Crystal & Space group & Functional & Result \\
\hline
Ta$_{6}$MoW$_{4}$Cu & Imm2 & HSE06 & cell volume 396.4 Å³; number of atoms in the cell 24 \\
Ga$_{2}$Te$_{2}$S & Cc & r2SCAN+rVV10 & cell volume (20 atoms) 573.7 Å³ \\